1. NbTi5Sb2(100) surface (P-4m2), terminated by Ti over TiNbSb and, on the other side, terminated by Ti2Sb over Ti: r2SCAN average surface energy 1.71 J/m2, mean tensile surface stress averaged over in-plane directions 1.6 N/m
2. Ti3La4O12(01-12) surface (R-3), terminated by O over Ti and, on the other side, terminated by TiO over O: r2SCAN average surface energy 1.18 J/m2, ESS − EV (filled surface states) 0.12 eV, mean tensile surface stress averaged over in-plane directions 0.3 N/m
3. PtCr3N(101) surface (P-4m2), terminated by 1.5 Cr (out of 2 Cr) over CrPtN and, on the other side, terminated by 0.5 Cr (out of 2 Cr) over CrPtN: r2SCAN average surface energy 2.27 J/m2, mean tensile surface stress averaged over in-plane directions 1.5 N/m
4. Al2Pt3Sr(10-10) surface (P6/mmm), terminated by SrPt over Al and, on the other side, terminated by Al over 2 Pt: r2SCAN average surface energy 1.51 J/m2, mean tensile surface stress averaged over in-plane directions 1.7 N/m
5. Al2ZnY3(100) surface (P4/mmm), terminated by 3 Y over ZnAl2 and, on the other side, terminated by ZnAl2 over 3 Y: r2SCAN average surface energy 1.47 J/m2, mean tensile surface stress averaged over in-plane directions 1.0 N/m
6. Cu2Al2Se3S (C2), (110) surface, ending in S over Al and, on the other side, ending in Cu over Se: r2SCAN average surface energy 0.51 J/m2, mean tensile surface stress averaged over in-plane directions -0.1 N/m
7. Zn3MgY4(001) surface (Pmmm), terminated by YMg over Zn and, on the other side, terminated by Zn over Y: r2SCAN average surface energy 1.08 J/m2, mean tensile surface stress averaged over in-plane directions 1.0 N/m
8. Ba4Mg(CN2)4F2 (P21/c), (001) surface, ending in N over C, BaN (out of BaN2) and BaN2 and, on the other side, ending in N (out of BaN2) over C, BaN and MgF2: r2SCAN average surface energy 0.70 J/m2, ESS − EV (filled surface states) 0.50 eV, energy of the lowest unoccupied surface state below the CBM 0.30 eV, mean tensile surface stress averaged over in-plane directions 0.2 N/m
9. Sn2Cd2Sb3As(110) surface (C2), terminated by Sb over Sn and Sb and, on the other side, terminated by Cd over Sb: r2SCAN+rVV10 average surface energy 0.61 J/m2, mean tensile surface stress averaged over in-plane directions 0.3 N/m
10. Sc9Te2(021) surface (Cmc2_1), terminated by 2 Sc over 2 Sc and, on the other side, terminated by Sc over Sc and 3 Sc: r2SCAN average surface energy 1.08 J/m2, mean tensile surface stress averaged over in-plane directions 0.8 N/m
11. Co4N (Pm-3m), (111) surface, ending in N over 4 Co and, on the other side, ending in 4 Co over N: r2SCAN average surface energy 2.02 J/m2, mean tensile surface stress averaged over in-plane directions 2.3 N/m
12. PdNbZr2(001) surface (P4/mmm), terminated by Pd over Zr and, on the other side, terminated by Zr over Nb: r2SCAN average surface energy 1.65 J/m2, mean tensile surface stress averaged over in-plane directions 0.6 N/m
13. Sr2Ti2As2OF2 (I4/mmm), (001) surface, ending in half a plane of Sr over 2 F and, on the other side, ending in half a plane of Sr over As: r2SCAN average surface energy 1.04 J/m2, mean tensile surface stress averaged over in-plane directions -0.4 N/m
14. half-Heusler PbAuHo(111) surface, terminated by Pb over Au and, on the other side, terminated by Ho over Au: r2SCAN average surface energy 1.18 J/m2, mean tensile surface stress averaged over in-plane directions -0.1 N/m
15. MnPr2BaS5(101) surface (I4/mcm), terminated by S over BaMn and, on the other side, terminated by Pr over S: r2SCAN average surface energy 0.81 J/m2, ESS − EV (filled surface states) 0.13 eV, mean tensile surface stress averaged over in-plane directions 0.3 N/m
16. orthorhombic calcium ferrate(IV), (010) surface plane, terminated by O over Fe and, on the other side, terminated by CaO over O: r2SCAN average surface energy 1.21 J/m2, mean tensile surface stress averaged over in-plane directions 2.1 N/m
17. SnCoRh2(101) surface (I4/mmm), terminated by Sn over Rh and, on the other side, terminated by Rh over Co: r2SCAN average surface energy 1.96 J/m2, mean tensile surface stress averaged over in-plane directions 3.3 N/m
18. N2H7VO5P(001) surface (P2_1), terminated by H over H, N and H: r2SCAN+U+rVV10 average surface energy 0.38 J/m2, mean tensile surface stress averaged over in-plane directions -0.3 N/m
19. V8BaO16(010) surface (P-1), terminated by Ba over 2 O and, on the other side, terminated by 2 O over 2 V: r2SCAN average surface energy 0.89 J/m2, mean tensile surface stress averaged over in-plane directions -0.3 N/m
20. Sn2Ni2TiSc(10-11) surface (R3m), terminated by Sc over Sn and, on the other side, terminated by Ni over Sn: r2SCAN average surface energy 1.84 J/m2, mean tensile surface stress averaged over in-plane directions 0.6 N/m
21. Cu4CaSr3O8(001) surface (Pmmm), terminated by SrO over CuO and CaO and, on the other side, terminated by CuO over SrO, CuO, SrO, CuO and CaO: r2SCAN average surface energy 1.20 J/m2, mean tensile surface stress averaged over in-plane directions 2.5 N/m
22. In4SbAs3(110) surface (P-43m), terminated by In2SbAs over In2As2 and, on the other side, terminated by In2As2 over In2SbAs: r2SCAN+rVV10 average surface energy 0.63 J/m2, mean tensile surface stress averaged over in-plane directions 0.5 N/m
23. PbHgSr(10-12) surface (P6_3mc), terminated by Hg over Pb and 2 Sr and, on the other side, terminated by Pb over Hg and 2 Sr: r2SCAN average surface energy 0.53 J/m2, mean tensile surface stress averaged over in-plane directions 0.5 N/m
24. Pt3MnCa2Ge4(001) surface (P-4m2), terminated by half a plane of Ca over Ge and, on the other side, terminated by half a plane of Ca over Pt: r2SCAN average surface energy 1.24 J/m2, mean tensile surface stress averaged over in-plane directions -0.7 N/m
25. Ge5SeS4(40-1) surface (C2/m), terminated by Ge (out of 5 Ge) over SeS2 (out of SeS4), 4 Ge (out of 5 Ge) and SeS4 and, on the other side, terminated by Ge (out of 5 Ge) over 2 S (out of SeS4), 4 Ge (out of 5 Ge) and SeS4: r2SCAN average surface energy 0.32 J/m2, mean tensile surface stress averaged over in-plane directions 0.6 N/m
26. D022-TiGa3 (I4/mmm), (101) surface, ending in Ga over Ga and Ti and, on the other side, ending in Ga over Ti: r2SCAN average surface energy 1.56 J/m2, mean tensile surface stress averaged over in-plane directions 1.3 N/m
27. In3Pt2PdSc3(11-20) surface (P-62m), terminated by Sc over PdPt2 and, on the other side, terminated by 2 Sc over In: r2SCAN average surface energy 1.49 J/m2, mean tensile surface stress averaged over in-plane directions -0.1 N/m
28. Y8GeP3S4(01-12) surface (R-3m), terminated by Y4P2S2 over Y4GePS2 and, on the other side, terminated by Y4GePS2 over Y4P2S2: r2SCAN average surface energy 0.76 J/m2, mean tensile surface stress averaged over in-plane directions 1.5 N/m
29. In2Ag2SeS3(110) surface (C2), terminated by S over In and, on the other side, terminated by Ag over S: r2SCAN+rVV10 average surface energy 0.54 J/m2, mean tensile surface stress averaged over in-plane directions -0.1 N/m
30. Zr3C2O(001) surface (C2/m), terminated by 3 Zr over 3 C and, on the other side, terminated by CO2 over 3 Zr: r2SCAN average surface energy 2.62 J/m2, mean tensile surface stress averaged over in-plane directions -0.8 N/m
31. η-Al2NiTi3N(111) surface, terminated by 3 Al over 3 Ti and, on the other side, terminated by 3 Ti over NiN3: r2SCAN average surface energy 2.22 J/m2, mean tensile surface stress averaged over in-plane directions 2.6 N/m
32. Bi3RuO7 (C2221), (001) surface, ending in Bi2O3 over 2 O and, on the other side, ending in 2 O over BiRu: r2SCAN average surface energy 0.53 J/m2, mean tensile surface stress averaged over in-plane directions 0.2 N/m